With PBEsol, at 300 K with vibrations, we obtain for Co<sub>4</sub>Sc<sub>3</sub>Ti in Im-3m a volume at 300 K with vibrations by PBEsol of 14.17 Å³ per atom.